Ag2Ge3SiSn2Te8 (space group C2/m, no. 12); DFT-PBEsol; unit cell volume (32 atoms): 827.9 Å³
Ni2Cu3 (space group C2/m); DFT-PBE; volume of the unit cell (10 atoms): 114.6 Å³; volume per atom: 11.46 Å³
stannite CdCu2SnTe4; PET-OMAD-S (machine-learned potential); cell volume V: 473.4 Å³; number of formula units Z: 2
Ag2As5Ge4P (space group P1, no. 1); DFT-PBEsol; unit cell volume (12 atoms): 278.1 Å³; volume per atom: 23.17 Å³
Sr2ScTaN4 (space group P2/m); DFT-HSE06; conventional cell volume: 109.0 Å³; number of formula units Z: 1
Cs3I5In2 (space group C2/m, no. 12); PET-MAD-S 1.6 (machine-learned potential); conventional cell volume (20 atoms): 1018 Å³
Au2InPdSb2 (space group R3m, no. 160); DFT-HSE06; unit cell volume (hexagonal axes): 414.1 Å³; number of atoms in the cell: 18; volume per atom: 23.01 Å³
GeNi2Pt2Si3 (space group Pm, no. 6); PET-OMat-S (machine-learned potential); cell volume: 113.2 Å³; number of formula units Z: 1